Calculated properties

r2SCAN+rVV10 gives AuCuTe₂ (I4̄2d) a visible light transmittance of a 10 nm film of 82 %, a width of the hyperbolic region of 0.00 eV and an absorptive part ε_2 of the interband dielectric function averaged from 800 to 2500 nm of 16. r2SCAN+rVV10 predicts that Se₃SrY₂ (P3̄m1) has a visible light transmittance of a 10 nm film of 81 %, a width of the hyperbolic region of 0.55 eV and an absorptive part ε_2 of the interband dielectric function averaged from 800 to 2500 nm of 13. DFT-r2SCAN gives AgSe3 (I4/mmm) a visible light transmittance of a 10 nm film of 42 % and an absorptive part ε_2 of the interband dielectric function averaged from 800 to 2500 nm of 43. DFT-r2SCAN predicts that BaSrCa2Zn (P4/mmm) has a visible light transmittance of a 10 nm film of 51 %, a width of the hyperbolic region of 0.00 eV and an absorptive part ε_2 of the interband dielectric function averaged from 800 to 2500 nm of 28. DFT-r2SCAN predicts that AgO₃Sr₂ (Immm) has a visible light transmittance of a 10 nm film of 90 %, a width of the hyperbolic region of 1.84 eV and an absorptive part ε_2 of the interband dielectric function averaged from 800 to 2500 nm of 0.00. DFT-r2SCAN gives barium iridate (P6₃mc) a visible light transmittance of a 10 nm film of 95 %, a width of the hyperbolic region of 1.15 eV and an absorptive part ε_2 of the interband dielectric function averaged from 800 to 2500 nm of 0.14. DFT-r2SCAN predicts that La₄Mg₃Zn (P4/mmm) has a visible light transmittance of a 10 nm film of 26 %, a width of the hyperbolic region of 0.00 eV and an absorptive part ε_2 of the interband dielectric function averaged from 800 to 2500 nm of 34. DFT-r2SCAN gives Li₇Pb₂ (P3̄m1) a visible light transmittance of a 10 nm film of 46 %, a width of the hyperbolic region of 0.19 eV and an absorptive part ε_2 of the interband dielectric function averaged from 800 to 2500 nm of 11.